Calculated properties

triclinic SrLaTa2O3N3 (space group P1) by r2SCAN => closest Ta–N contact distance 1.91 Å, closest Ta–O contact distance 2.01 Å, closest La–O contact distance 2.46 Å, closest La–N contact distance 2.48 Å, closest Sr–O contact distance 2.49 Å
tetragonal Ag2SiTe4 (space group I-42m) by r²SCAN+rVV10 => closest Si–Te contact distance 2.52 Å, closest Ag–Te contact distance 2.73 Å
monoclinic Na2Ag2ThTe4 (space group C2/m) by r²SCAN+rVV10 => closest Ag–Te contact distance 2.82 Å, closest Th–Te contact distance 3.13 Å, closest Na–Te contact distance 3.18 Å
monoclinic Ca2AlRuO6 (space group C2/m) by r2SCAN => closest Al–O contact distance 1.89 Å, closest Ru–O contact distance 1.94 Å, closest Ca–O contact distance 2.31 Å
Ni3ZnB (space group Pmma) by r2SCAN => closest Ni–B contact distance 2.11 Å, nearest-neighbour spacing d(Zn–Zn) 2.49 Å
orthorhombic Ce3Cu4Ge4 (space group Immm) by r2SCAN => nearest-neighbour spacing d(Cu–Cu) 2.47 Å, closest Cu–Ge contact distance 2.50 Å, nearest-neighbour spacing d(Ge–Ge) 2.50 Å, closest Ce–Ge contact distance 3.02 Å
monoclinic Y2Zr2O7 (space group P2_1) by r2SCAN => closest Zr–O contact distance 1.97 Å, closest Y–O contact distance 2.21 Å
RbSbCl2F2 (space group P2/c) by r²SCAN+rVV10 => closest Sb–F contact distance 1.95 Å, closest Sb–Cl contact distance 2.62 Å, closest Rb–F contact distance 2.98 Å